Calculated properties

DFT (r2SCAN) predicts that intermetallic La2RhAuCd4 (Amm2) has a Fermi-level DOS including spin-orbit effects of 0.42 per eV per atom. DFT (r2SCAN) gives Ti2Cu3Si (titanium copper silicide) (P63/mmc) a number of 3d electrons per titanium atom in filled states of 3.0, an occupied Ti 3d band center relative to the Fermi level of -1.63 eV, a number of 3d electrons per copper atom in filled states of 9.7, an occupied Cu 3d band center relative to the Fermi level of -3.64 eV, a number of 3p electrons per silicon atom in filled states of 3.5 and an occupied Si 3p band center relative to the Fermi level of -3.91 eV. DFT (r2SCAN) predicts that BeSnN2 (beryllium tin nitride) (Pna21) has an α_e of 0.481, an electron-polaron binding energy E_b of 42 meV, a polaron-renormalized electron effective mass of 0.26 mₑ, a Fröhlich polaron coupling constant for holes of 1.05 and a binding energy E_pol of a hole polaron of 93 meV. hybrid DFT (HSE06) predicts that BaAg2SnSe2S2 (C2) has an optical permittivity ε_opt of 6.21, a refractive index of 2.49, a birefringence Δn of 0.232, a reflectance R (hν < E_g) of 0.183 and an electronic polarisability of 31.8 Å³ per formula unit.